Task: estimate the r2SCAN+rVV10 and PBEsol+U result for BaSrMnTe3 [Cmcm].
Answer: max. polar LO freq. 203 1/cm

Q: What does HSE06 + spin-orbit coupling give for AgVTeO6 [P-31c]?
A: The thermoelectric power of the undoped crystal at 600 K with density-of-states scattering is -711 μV/K and the thermoelectric power of the undoped crystal at 900 K with density-of-states scattering is -516 μV/K.

Task: estimate the WC result for YAuAgIn [F-43m].
Answer: lowest q = 0 optical phonon frequency ν_opt (minus sign if imaginary) 83.45 1/cm

Q: What does HSE give for C8H14N4S [P-1]?
A: The calculated energy band gap is 4.48 eV.

Task: estimate the r2SCAN + spin-orbit coupling result for Fr2S3 [Cmc2_1].
Answer: SOC-corrected r2SCAN band gap 1.60 eV

Q: What does Meep, on r2SCAN with the gap of HSE06 give for Sr3Y(BO3)3 [R-3]?
A: The efficiency of one zone of a flat lens at a wavelength of 365 nm is 31.5 %.

Task: estimate the r²SCAN result for SrPdAl [Pbcm].
Answer: bulk modulus B_0 56 GPa

Task: estimate the r²SCAN result for FrGeF5 [Imma].
Answer: convex hull distance ΔE_hull 0.0 meV per atom, calculated density 4.84 g cm⁻³ and formation enthalpy with spin-orbit coupling -2.827 eV per atom